## P-6m2 WC(10-11) on Pnma Ir2Si(001)
r2SCAN+rVV10 results
work of separation per unit area: 4.72 J/m²
shortest nearest-neighbor distance across the interface: 2.14 Å
interfacial contact potential: -0.918 eV

## RuPtIn2 in No. 225
r2SCAN+rVV10, with independent particles results
extinction coefficient κ of the film at a wavelength of 193 nm: 2.38
film refractive index at 193 nm: 1.86
thickness giving an optical density (OD) of 3 at a wavelength of 193 nm: 45 nm